Computed values

Q: What does rev-vdW-DF2 give for Ga2SSe in #160?
A: The volume of the unit cell (hexagonal axes) is 280.1 Å³, the number of atoms in the cell is 12 and the volume per atom is 23.34 Å³.

Q: What does DFT-PBEsol give for Br6Cs2GaNa in #225?
A: The volume of the unit cell is 1278 Å³ and the number of atoms in the cell is 40.